YMoO4 (C2/c, #15) / PBEsol+U / ε_∞ 5.39 / ionic permittivity 14.7 / optical index n 2.32 / n_max − n_min 0.194 / reflectance R (hν < E_g) 0.158 / electronic polarizability α_e 10.2 Å³ per formula unit
RbV(HPO3)2 (Cmc2_1, #36) / HSE06 hybrid DFT / ε_∞ 2.72 / optical index n 1.65 / n_max − n_min 0.136 / reflectance R (hν < E_g) 0.060 / electronic polarizability α_e 13.8 Å³ per formula unit
CaMn(BO3)2 (R-3) / r²SCAN+U and HSE06 / ε_∞ 4.01 / ionic permittivity 5.83 / optical index n 2.00 / n_max − n_min 0.310 / reflectance R (hν < E_g) 0.112 / electronic polarizability α_e 12.0 Å³ per formula unit
wurtzite ZnTe / r2SCAN meta-GGA / ε_∞ 7.64 [expt.: ZnTe (F-43m): electronic permittivity 7.3 (optical dielectric constant)]
SrGeS3 (C2/m, #12) / HSE06 hybrid DFT / ε_∞ 4.90 / optical index n 2.21 / n_max − n_min 0.183 / reflectance R (hν < E_g) 0.142 / electronic polarizability α_e 16.2 Å³ per formula unit
BaTe2 (I4/mcm, #140) / r²SCAN and r²SCAN+rVV10 / ε_∞ 7.51 / ionic permittivity 3.50 / optical index n 2.74 / n_max − n_min 0.565 / reflectance R (hν < E_g) 0.216 / electronic polarizability α_e 18.9 Å³ per formula unit
CaGaNbO5 (C2/c, #15) / r2SCAN meta-GGA (remark: has imaginary modes) / ε_∞ 4.19 / optical index n 2.05 / n_max − n_min 0.086 / reflectance R (hν < E_g) 0.118 / electronic polarizability α_e 12.7 Å³ per formula unit / highest polar LO phonon frequency 826 cm^-1
CaSc2O4 (Pnma, #62) / r2SCAN meta-GGA / ε_∞ 4.21 / lowest optical phonon frequency ω_opt(Γ) 106 cm^-1 / frequency of the highest optical mode at the Γ point (LO–TO splitting included) 716 cm^-1 / average frequency of the IR-active modes 235 cm^-1 / smallest principal static dielectric constant 18.6
C3H3MnNaO6 (P2_13, #198) / r²SCAN+U+rVV10 and HSE06 / ε_∞ 2.11 / ionic permittivity 1.96 / optical index n 1.45 / n_max − n_min 0.000 / reflectance R (hν < E_g) 0.034 / electronic polarizability α_e 12.0 Å³ per formula unit
KTh2V3O12 (C2/c) / HSE06 hybrid DFT / ε_∞ 3.78 / optical index n 1.94 / n_max − n_min 0.123 / reflectance R (hν < E_g) 0.103 / electronic polarizability α_e 30.2 Å³ per formula unit
NiHfTeO6 (P-31c, #163) / r²SCAN+U and HSE06 / ε_∞ 3.99 / ionic permittivity 8.81 / optical index n 2.00 / n_max − n_min 0.189 / reflectance R (hν < E_g) 0.111 / electronic polarizability α_e 12.5 Å³ per formula unit
Mn2Fe(CN)6 (P-31m, #162) / r²SCAN and HSE06 / ε_∞ 3.55 / ionic permittivity 3.20 / optical index n 1.88 / n_max − n_min 0.148 / reflectance R (hν < E_g) 0.094 / electronic polarizability α_e 21.8 Å³ per formula unit
Ta3N5 (Cmcm, #63) / r2SCAN meta-GGA / ε_∞ 9.44 / ionic permittivity 33.2 / optical index n 3.07 / n_max − n_min 0.088 / reflectance R (hν < E_g) 0.259 / electronic polarizability α_e 18.0 Å³ per formula unit
CrMoO3 (R-3) / r²SCAN+U and HSE06 / ε_∞ 6.75 / ionic permittivity 4.73 / optical index n 2.60 / n_max − n_min 0.127 / reflectance R (hν < E_g) 0.197 / electronic polarizability α_e 8.47 Å³ per formula unit
pseudobrookite CoTi2O5 / r²SCAN+U and HSE06 / ε_∞ 4.81 / ionic permittivity 16.6 / optical index n 2.19 / n_max − n_min 0.101 / reflectance R (hν < E_g) 0.140 / electronic polarizability α_e 12.3 Å³ per formula unit
Al5Sb3Se3 (Pmm2) / r²SCAN and r²SCAN+rVV10 / ε_∞ 7.40 / ionic permittivity 2.32 / optical index n 2.72 / n_max − n_min 0.082 / reflectance R (hν < E_g) 0.214 / electronic polarizability α_e 50.0 Å³ per formula unit
LaCuOTe (P4/nmm, #129) / r2SCAN meta-GGA / ε_∞ 8.00 / ionic permittivity 11.3 / optical index n 2.83 / n_max − n_min 0.209 / reflectance R (hν < E_g) 0.228 / electronic polarizability α_e 13.7 Å³ per formula unit
MgZnSe2 (P3m1, #156) / HSE06 hybrid DFT / ε_∞ 5.08 / optical index n 2.25 / n_max − n_min 0.012 / reflectance R (hν < E_g) 0.149 / electronic polarizability α_e 13.3 Å³ per formula unit
PdSnSe3 (C2/m, #12) / r²SCAN and r²SCAN+rVV10 / ε_∞ 9.45 / ionic permittivity 1.43 / optical index n 3.07 / n_max − n_min 0.673 / reflectance R (hν < E_g) 0.259 / electronic polarizability α_e 23.3 Å³ per formula unit
SrZrO3 (P4mm, #99) / r2SCAN meta-GGA / ε_∞ 4.16 / ionic permittivity 100 / optical index n 2.04 / n_max − n_min 0.012 / reflectance R (hν < E_g) 0.117 / electronic polarizability α_e 8.78 Å³ per formula unit
LaBiO2Se (P2_1/m, #11) / HSE06 hybrid DFT / ε_∞ 6.17 / optical index n 2.48 / n_max − n_min 0.071 / reflectance R (hν < E_g) 0.181 / electronic polarizability α_e 16.0 Å³ per formula unit
hexagonal Tb(OH)3 (P6_3/m, #176) / HSE06 hybrid DFT / ε_∞ 3.03 / optical index n 1.74 / n_max − n_min 0.050 / reflectance R (hν < E_g) 0.073 / electronic polarizability α_e 5.85 Å³ per formula unit
CuMgMn3O8 (Cm, #8) / HSE06 hybrid DFT / ε_∞ 5.16 / optical index n 2.27 / n_max − n_min 0.377 / reflectance R (hν < E_g) 0.151 / electronic polarizability α_e 19.4 Å³ per formula unit
Rb2AgNbS4 (Fddd, #70) / HSE06 hybrid DFT / ε_∞ 3.91 / optical index n 1.98 / n_max − n_min 0.273 / reflectance R (hν < E_g) 0.108 / electronic polarizability α_e 27.2 Å³ per formula unit
Gd4Al4O11 (Pm, #6) / PBEsol, on the structure from r²SCAN+rVV10 / ε_∞ 7.25
RuTe2 (Pa-3, #205) / r2SCAN meta-GGA / ε_∞ 17.8 / ionic permittivity 6.46 / optical index n 4.21 / n_max − n_min 0.000 / reflectance R (hν < E_g) 0.380 / electronic polarizability α_e 13.5 Å³ per formula unit
Zn3In2Se6 (R3, #146) / HSE06 hybrid DFT / ε_∞ 6.39 / optical index n 2.53 / n_max − n_min 0.004 / reflectance R (hν < E_g) 0.187 / electronic polarizability α_e 42.5 Å³ per formula unit
alpha-AgSO4 (C2/c, #15) / r²SCAN and HSE06 / ε_∞ 4.63 / ionic permittivity 4.39 / optical index n 2.15 / n_max − n_min 0.625 / reflectance R (hν < E_g) 0.134 / electronic polarizability α_e 10.3 Å³ per formula unit
CHKN4O (P2_1/c, #14) / r²SCAN and r²SCAN+rVV10 / ε_∞ 2.48 / ionic permittivity 1.87 / optical index n 1.58 / n_max − n_min 0.240 / reflectance R (hν < E_g) 0.050 / electronic polarizability α_e 7.74 Å³ per formula unit
Ba6ThO8 (Fm-3m, #225) / r2SCAN meta-GGA / ε_∞ 3.57 / lowest optical phonon frequency ω_opt(Γ) 25 cm^-1 / frequency of the highest optical mode at the Γ point (LO–TO splitting included) 530 cm^-1
SrTi(AsO4)2 (C2/m, #12) / r2SCAN meta-GGA (remark: has imaginary modes) / ε_∞ 3.56 / optical index n 1.89 / n_max − n_min 0.087 / reflectance R (hν < E_g) 0.094 / electronic polarizability α_e 18.3 Å³ per formula unit / highest polar LO phonon frequency 959 cm^-1
Ba3Ga3TaSi2O14 (P321) / HSE06 hybrid DFT / ε_∞ 3.18 / optical index n 1.78 / n_max − n_min 0.037 / reflectance R (hν < E_g) 0.079 / electronic polarizability α_e 32.9 Å³ per formula unit